With DFT (r2SCAN), we obtain for TaPtGa (space group F-43m) a unit cell volume (Z = 4) of 217.9 Å³ and a volume per atom of 18.16 Å³.